DFT results

crystal	symmetry	system	theory	result
orthorhombic TmRhGe	Pnma	-	r2SCAN	incompressibility 136 GPa
Mo2WSe6	Cm	at 1 GPa	HSE06+D3	lowest Γ-point phonon frequency excluding acoustic modes (imaginary reported as negative) 119.7 cm-1
monazite-type LaAsO4 (010) surface	-	terminated by a half-occupied layer of O, with O beneath	r2SCAN	shift of the outer O atoms toward the vacuum, relative to the slab midplane -0.16 Å
trigonal Sr3Mn2TaO9	P-3m1	-	HSE06	largest magnitude of the magnetisation integrated over one Mn-centred atomic sphere 3.01 μB; largest magnitude of the magnetisation integrated over one O-centred atomic sphere 0.13 μB
rhombohedral CaHfO3	R-3	temp. 300 K	r2SCAN	a-axis phonon thermal conductivity κ_ph 11 W/m-K; b-axis lattice thermal conductivity 11 W/m-K; lattice part of the thermal conductivity along c 7.9 W/m-K
defect chalcopyrite ZnGa2S4	I-4	-	r2SCAN+rVV10	G 33 GPa; Young's modulus 82 GPa
monoclinic Ba4Ir2Ga3	C2/m	-	r2SCAN	incompressibility 37 GPa
tetragonal CaY2Ge2	P4/mbm	-	r2SCAN	number of interstitial electrons per formula unit 0.29